First-principles data

formula; space group; method; energy difference E_alt − E_crystal for the most stable alternative structure found by a search (both relaxed solely with a machine-learning potential) [meV per atom]
CrF2; P2_1/c; a learned potential; 7
Li3Cr2O5; P1; a learned potential; -11